Simulation summary

Task: estimate the r2SCAN meta-GGA result for Sr<sub>2</sub>RhSi<sub>3</sub> in Fmmm, No. 69.
Answer: unscreened Drude ħω_p 3.56 eV, smallest eigenvalue of the unscreened plasma frequency tensor 0.97 eV, lowest bulk plasmon energy 12.95 eV, quasi-static Q<sub>LSPR</sub> (−ε<sub>1</sub>/ε<sub>2</sub>) at 633 nm 0.17 and solar energy absorption of an opaque layer 49 %

Task: estimate the r2SCAN meta-GGA result for Ba<sub>2</sub>Pd<sub>3</sub>Ga<sub>5</sub> in Ibam, No. 72.
Answer: unscreened Drude ħω_p 2.93 eV, smallest eigenvalue of the unscreened plasma frequency tensor 2.24 eV, lowest bulk plasmon energy 11.67 eV, quasi-static Q<sub>LSPR</sub> (−ε<sub>1</sub>/ε<sub>2</sub>) at 633 nm 0.63, solar energy absorption of an opaque layer 36 % and T<sub>vis</sub> of a 10 nm film 36 %

Q: What does r2SCAN meta-GGA give for RhPt<sub>6</sub>Ag in P4/mmm, No. 123?
A: The unscreened Drude ħω_p is 5.99 eV, the smallest eigenvalue of the unscreened plasma frequency tensor is 5.28 eV, the quasi-static Q<sub>LSPR</sub> (−ε<sub>1</sub>/ε<sub>2</sub>) at 633 nm is 0.85, the solar energy absorption of an opaque layer is 23 %, the T<sub>vis</sub> of a 10 nm film is 17 % and the spectral width of the indefinite-permittivity range is 0.00 eV.

Q: What does r2SCAN meta-GGA give for CaCu<sub>4</sub>As<sub>2</sub> in P4<sub>2</sub>/mnm, No. 136?
A: The unscreened Drude ħω_p is 3.19 eV, the smallest eigenvalue of the unscreened plasma frequency tensor is 2.61 eV, the lowest bulk plasmon energy is 16.02 eV, the solar energy absorption of an opaque layer is 52 %, the T<sub>vis</sub> of a 10 nm film is 23 % and the spectral width of the indefinite-permittivity range is 0.05 eV.

Task: estimate the r2SCAN meta-GGA result for CuZnSe2 in P3m1.
Answer: unscreened Drude ħω_p 3.28 eV, smallest eigenvalue of the unscreened plasma frequency tensor 2.72 eV, lowest bulk plasmon energy 1.90 eV, photon-energy span of the clear window above the plasmon 0.10 eV, solar energy absorption of an opaque layer 57 % and T<sub>vis</sub> of a 10 nm film 89 %

Q: What does r2SCAN meta-GGA give for Ca<sub>2</sub>ZrRh<sub>3</sub> in Cmmm, No. 65?
A: The unscreened Drude ħω_p is 4.99 eV, the smallest eigenvalue of the unscreened plasma frequency tensor is 4.87 eV, the lowest bulk plasmon energy is 11.06 eV, the quasi-static Q<sub>LSPR</sub> (−ε<sub>1</sub>/ε<sub>2</sub>) at 633 nm is 0.40, the solar energy absorption of an opaque layer is 40 % and the T<sub>vis</sub> of a 10 nm film is 38 %.

Q: What does r²SCAN+rVV10 give for Sr<sub>2</sub>NiSb<sub>2</sub> in C2/m, No. 12?
A: The unscreened Drude ħω_p is 2.29 eV, the smallest eigenvalue of the unscreened plasma frequency tensor is 0.94 eV, the lowest bulk plasmon energy is 12.67 eV, the solar energy absorption of an opaque layer is 60 %, the T<sub>vis</sub> of a 10 nm film is 41 % and the spectral width of the indefinite-permittivity range is 0.29 eV.

Task: estimate the r2SCAN meta-GGA result for La<sub>2</sub>Ni<sub>4</sub>Si<sub>3</sub>P in P4mm, No. 99.
Answer: unscreened Drude ħω_p 4.21 eV, smallest eigenvalue of the unscreened plasma frequency tensor 3.86 eV, lowest bulk plasmon energy 15.51 eV, solar energy absorption of an opaque layer 48 %, T<sub>vis</sub> of a 10 nm film 34 % and spectral width of the indefinite-permittivity range 0.00 eV